Computed values

Cu<sub>2</sub>ZnSiTe<sub>2</sub>Se<sub>2</sub> (C2, monoclinic) was studied in r2SCAN meta-GGA, where its magnetic moment equals 0.00 μB/formula unit.